Computed values

| Formula | Space group | System | measured | Method | Remark | Result |
|---|---|---|---|---|---|---|
| Nb2Be17 | R-3m | - | - | DFT-r2SCAN | - | Be–Be nearest-neighbor distance 2.11 Å; nearest-neighbour bond length d(Nb–Be) 2.59 Å |
| Cs2KSn2F7 | C2/m | - | - | DFT-r2SCAN | - | convex hull distance ΔE_hull 91 meV/atom; E_coh 3.90 eV atom⁻¹; mass density 4.14 g/cc; formation energy per atom including spin-orbit coupling -2.654 eV atom⁻¹ |
| Ca3InP3 | Pnma | - | - | DFT-r2SCAN | - | mean phonon frequency ⟨ω⟩ for Ca atoms 169 cm-1; mean phonon frequency ⟨ω⟩ for In atoms 123 cm-1; mean phonon frequency ⟨ω⟩ for P atoms 230 cm-1 |
| (211) Hf2ReB2 surface | P4/mbm | - | - | DFT-r2SCAN | - | work function φ 4.1 eV |
| SrAcCu2F8 | I-4 | - | - | DFT-HSE06 | - | computed bandgap Eg for a single spin orientation 5.78 eV |
| Bi2MoO6 | Aea2 | interstitial sulfur | - | r²SCAN, against HSE06's band edges | - | donor ionization energy ΔED from the conduction band edge 0.98 eV; EA − EV 2.59 eV; depth of the defect's deepest level from the nearer band edge 0.98 eV |
| Ba2Mg4GeSi3 | P-4m2 | - | - | DFT-r2SCAN | - | ρλ along the worst axis 993 ×10⁻¹⁶ Ω m² |
| NiTe2 | Cmcm | - | NiTe2 (P-3m1): formation enthalpy -21 kcal/mol (298 K) | DFT-r2SCAN | doubtful: it includes the strain energy of another functional's geometry | enthalpy of formation -0.2 eV atom⁻¹ |